Computed values

According to r2SCAN+rVV10, a Fm-3m RbH (100)/F-43m ZnS (100) junction has a work of separation of 0.71 J/m², a shortest distance across of 1.61 Å and an interface dipole of -1.58 eV.